Simulation summary

We ran r2SCAN on HfNbCr₄ (#216) and found that its energy of formation is 0.10 eV per atom.
We ran r2SCAN+rVV10 on Ba2CdAsP (Cmc21) and found that its energy of formation is -1.13 eV per atom.